Simulation summary

Compound, Symmetry, Functional, Result
sillenite-type Bi12GeO20, -, PBE, unit cell volume 1104 Å³; number of formula units Z 2; volume per atom 16.73 Å³
hexagonal Mo4SnGeC2, "P-6m2, #187", r²SCAN, volume of the conventional unit cell 112.1 Å³; number of formula units Z 1
orthorhombic Mg2CrSO8, "Amm2, #38", PET-OMAD-S (machine-learned potential), unit cell volume 279.1 Å³; number of atoms in the cell 24; volume per atom 11.63 Å³
tetragonal Ca4AsSe2Cl, "I4/mmm, #139", r2SCAN+rVV10, unit cell volume 410.6 Å³; number of atoms in the cell 16; volume per atom 25.66 Å³
trigonal Ti2Sn2S7Se, "P3m1, #156", LDA, cell volume V 242.2 Å³; number of formula units Z 1
rhombohedral CuTeAsSe, "R3m, #160", PBEsol, "unit cell volume (hexagonal axes, 12 atoms) 301.0 Å³"
tetragonal Zr2AgAl, "P4/mmm, #123", PBEsol, volume of the conventional unit cell (Z = 1) 75.25 Å³; volume per atom 18.81 Å³
monoclinic GaBiSe2, "C2/m, #12", r²SCAN, cell volume (Z = 2) 209.7 Å³
Hf2(CN2)N2, Immm, r²SCAN, conventional cell volume (Z = 2) 206.1 Å³
CuZr2O5, P21/c, r2SCAN+U+rVV10, conventional cell volume (32 atoms) 364.5 Å³; volume per atom 11.39 Å³
orthorhombic ZrTiNbN3, "Imm2, #44", PBEsol, volume of the conventional unit cell 126.8 Å³; number of atoms in the cell 12; volume per atom 10.56 Å³
ThP2, Pnma, r²SCAN, unit cell volume (12 atoms) 264.1 Å³
matlockite-type BaFBr, -, PET-OMAD-S (machine-learned potential), unit cell volume (Z = 2) 147.9 Å³; volume per atom 24.65 Å³
NiAg6Zn, P4/mmm, PBEsol, unit-cell volume (8 atoms) 123.9 Å³
orthorhombic W4Ag, "Fmmm, #69", EAM (force field), conventional cell volume 328.5 Å³; number of formula units Z 4
orthorhombic BaLaPdPt, "Pmmn, #59", r2SCAN+rVV10, volume of the unit cell (Z = 2) 216.8 Å³
monoclinic Ba2CeSnS6, "P21/c, #14", r2SCAN+rVV10, unit cell volume (Z = 2) 528.2 Å³
monoclinic Al2InN3, "C2/m, #12", PBEsol, cell volume V (24 atoms) 236.5 Å³
tetragonal ZrPd6Sb, "P4/mmm, #123", PBEsol, unit-cell volume (Z = 1) 126.1 Å³
orthorhombic Ag2Te3, "Fdd2, #43", r2SCAN+rVV10, cell volume 1055 Å³; number of atoms in the cell 40
AgHf12Sn3O32, P1, r²SCAN, unit cell volume 584.2 Å³; number of atoms in the cell 48
tetragonal perovskite PbTiO3, -, mBEEF, unit-cell volume 69.97 Å³; number of atoms in the cell 5; volume per atom 13.99 Å³
tetragonal CaMgNH, "I-4m2, #119", PBE, unit cell volume 216.9 Å³; number of atoms in the cell 16
tetragonal TiVO4, "I-4m2, #119", LDA, conventional cell volume 127.8 Å³; number of atoms in the cell 12